Crystal	Symmetry	System	Method	Remark	Result
Zr₃HfSe₂Te₆	P2/m	+2.4% biaxial strain in the (010) plane, other dimensions held	rev-vdW-DF2	-	DOS near EF (about ±0.4 eV) 0.292 states/eV per atom; energy difference ΔE with respect to the unstrained lattice 6.342 meV per atom; average in-plane normal stress (+ tensile, − compressive) 1.355 GPa
Ta₅Rh	P4/mmm	-	DFT (PBEsol)	-	DOS near EF (about ±0.4 eV) 0.817 states/eV per atom
RuRh₃Al₄	Pmmm	-	r²SCAN+D3(BJ)-ATM	-	DOS near EF (about ±0.4 eV) 0.177 states/eV per atom
CaZr₂Ir₂	Fmmm	-	DFT-LDA	-	DOS near EF (about ±0.4 eV) 0.638 states/eV per atom
C₂₆H₁₂Cl₄GaSe₁₄	P2₁/m	on the lattice of C26H12Cl4GaS14	TM	-	DOS near EF (about ±0.4 eV) 0.051 states/eV per atom
SnGe₁₁	C222	neutral germanium interstitial (Geᵢ), 24-atom cell	DFT (PBEsol)	-	DOS near EF (about ±0.4 eV) 0.281 states/eV per atom
TiCu₂Al₃	Pm	neutral antisite titanium on the aluminum sublattice (Ti_Al) (site 1 of 3), 24-atom cell	DFT (PBEsol)	-	DOS near EF (about ±0.4 eV) 0.487 states/eV per atom
Hf₄PtSe₆Te₄	P3m1	-	MS-B86bl	-	DOS near EF (about ±0.4 eV) 0.197 states/eV per atom
CuAuAgIn₂Sn	Pmm2	-	HSE06 hybrid DFT	-	DOS near EF (about ±0.4 eV) 0.303 states/eV per atom; Au₂AgIn₂Sn–Cu₂AgIn₂Sn mixing energy (P-4m2 endmembers as reference) 3.873 meV per atom
Mn₃Cu₃Se₈	R-3m	-	r²SCAN+rVV10	-	DOS near EF (about ±0.4 eV) 0.495 states/eV per atom; electron spin polarization in an energy window around EF 39.27 %; highest spin magnetic moment among all atomic sites 3.662 μB
Mg₄Zn₂STe₅	P3m1	on the lattice of Mg4Sn2STe5	optB88-vdW	-	DOS near EF (about ±0.4 eV) 0.215 states/eV per atom
BaSe₆	C2/c	-	SOGGA	-	DOS near EF (about ±0.4 eV) 0.253 states/eV per atom
Hf₂NbSnS₈	P2/m	-	BEEF-vdW	-	DOS near EF (about ±0.4 eV) 0.291 states/eV per atom
PtNi₃Si₄	Cmc2₁	+2.25% shear strain between [100] and [010]	optB88-vdW	-	DOS near EF (about ±0.4 eV) 0.295 states/eV per atom
CoPtAl₂	P2₁	-	DFT-LDA	-	DOS near EF (about ±0.4 eV) 0.701 states/eV per atom; highest spin magnetic moment among all atomic sites 0.000 μB
Ta2GaC MAX phase	P63/mmc	V substituting for Ta, 1 in 16	r²SCAN+rVV10	-	DOS near EF (about ±0.4 eV) 0.355 states/eV per atom
Ca2Pd3Ga	R-3m	Ta substituting for Ca, 25% Ta	r²SCAN+SOC	-	DOS near EF (about ±0.4 eV) 0.595 states/eV per atom
InAl₅P₄Sb₂	P3m1	-	r²SCAN+SOC	doubtful: the average over energy may be far from the value at the Fermi level itself, and can even change the other way	DOS near EF (about ±0.4 eV) 0.079 states/eV per atom
Ca4MgGa3	P4/mmm	neutral Ga vacancy (site 3 of 3), 32-atom cell	TM	-	DOS near EF (about ±0.4 eV) 0.544 states/eV per atom
V₉Zn₂Si₁₆	P1	far pair	HSE06 hybrid DFT	-	DOS near EF (about ±0.4 eV) 0.316 states/eV per atom
Au₈AgIn₂	Immm	-	r2SCAN meta-GGA	-	DOS near EF (about ±0.4 eV) 0.307 states/eV per atom
Sn₃Pb₃C₄Ge₂	Pmm2	-	r2SCAN meta-GGA	-	DOS near EF (about ±0.4 eV) 0.151 states/eV per atom
Ag₂As₂S₇	C2/m	-	WC	-	DOS near EF (about ±0.4 eV) 0.712 states/eV per atom
Ni₆Pd₂Sn₃Sb	Pmm2	-	vdW-DF2	-	DOS near EF (about ±0.4 eV) 0.764 states/eV per atom
La₃Pt₈Ni	R-3m	yttrium at the lanthanum position (Y_La) (20-fold site), 1 in 12	r2SCAN meta-GGA	-	DOS near EF (about ±0.4 eV) 0.643 states/eV per atom
Ca₄Pt₂Pd	R-3m	-	HSE06 hybrid DFT	-	DOS near EF (about ±0.4 eV) 0.276 states/eV per atom; arithmetic mean of the Voigt and Reuss shear moduli 24.44 GPa; Young's modulus (Voigt–Reuss–Hill average) 63.39 GPa; elastic constant C11 82.52 GPa; elastic constant C12 36.85 GPa; elastic constant C13 37.80 GPa
YRu₄Si₆	I-42m	-1.5% uniaxial strain along [110]	r2SCAN meta-GGA	-	DOS near EF (about ±0.4 eV) 0.345 states/eV per atom; energy difference ΔE with respect to the unstrained lattice 2.408 meV per atom; uniaxial stress (+ tensile, − compressive) -3.239 GPa
Ta₂Nb₂S₇Se	P3m1	-	rVV10	-	DOS near EF (about ±0.4 eV) 0.533 states/eV per atom; arithmetic mean of the Voigt and Reuss shear moduli 29.66 GPa; Young's modulus (Voigt–Reuss–Hill average) 73.36 GPa; elastic constant C11 145.9 GPa; elastic constant C12 30.69 GPa; elastic constant C13 15.63 GPa
Ag4Ga4SeSTe6	Pm	-	DFT (PBEsol)	-	DOS near EF (about ±0.4 eV) 0.439 states/eV per atom
Pt₂Sn₃	P6₃/mmc	rhodium at the platinum position (Rh_Pt), 8.33% Rh	vdW-DF-cx	doubtful	DOS near EF (about ±0.4 eV) 0.333 states/eV per atom
LaRh2PtB	P2/m	Hf substituting for La, 1 in 6	vdW-DF3-opt2	-	DOS near EF (about ±0.4 eV) 0.319 states/eV per atom
Rh3Al	P4/mbm	-	DFT-LDA	-	DOS near EF (about ±0.4 eV) 0.862 states/eV per atom